Crystal, Symmetry, Method, Wire-grid extinction ratio at 248 nm [dB], Wire-grid transmittance at 248 nm [%]
hexagonal Bi₃OSe₃, P6₃/m, "Meep, on r2SCAN", 17.4, 46
cubic GeMnV₆, Pm3̄, "Meep, on r2SCAN", 28.8, 53
rhombohedral As₄S₃Sc₈, R3̄m, "Meep, on r2SCAN", 29.4, 44